Simulation summary

LaC2/3C-SiC (001) Schottky junction by r2SCAN with HSE06 band edges (remark: this method failed its lab check) => barrier height ΦBn 0.37 eV, barrier height ΦBp 1.85 eV
amorphous Be0.6Ge0.4O1.2N0.13 on an InAs substrate by r2SCAN with hybrid band edges (remark: a learned potential made the glass; this method failed its lab check) => CBO (insulator relative to the semiconductor) 2.622 eV, VBO (hole barrier) 3.079 eV